DFT results

## monoclinic Al<sub>2</sub>AgBa<sub>2</sub> in C2/c
r²SCAN results
volume of the unit cell: 629.2 Å³
number of atoms in the cell: 20
volume per atom: 31.46 Å³

## orthorhombic C<sub>10</sub>H<sub>10</sub>AgBF<sub>4</sub>N<sub>4</sub>S in P2<sub>1</sub>2<sub>1</sub>2
r2SCAN+rVV10 results
volume of the unit cell: 636.7 Å³
number of formula units Z: 2

## orthorhombic AlIn<sub>2</sub>BAs<sub>4</sub> in Amm2
MACE-MPA-0 (machine-learned potential) results
volume of the unit cell: 382.7 Å³
number of atoms in the cell: 16

## monoclinic PbLi<sub>2</sub>Na<sub>2</sub>O<sub>4</sub> in C2/m
r²SCAN results
volume of the unit cell (Z = 2): 225.9 Å³
volume per atom: 12.55 Å³